First-principles data

SnGe3S4Se4 [#16] / r2SCAN50 (remark: doubtful: it includes the strain energy of another functional's geometry) / ΔH_mix relative to SnSSe (Pccm) and GeSSe (Pccm) 9.267 meV per atom